BeNaH3 (Pna2_1, no. 33) by DFT-r2SCAN => mass density 1.15 g/cm^3, decomposition energy (negative if stable) -19 meV atom⁻¹, atomization energy per atom 2.64 eV/atom
PtPb4 (P4/nbm) by DFT-PBE => mass density 11.94 g/cm^3, decomposition energy (negative if stable) -23 meV atom⁻¹, atomization energy per atom 3.58 eV/atom, DOS at the Fermi level 0.55 per eV per atom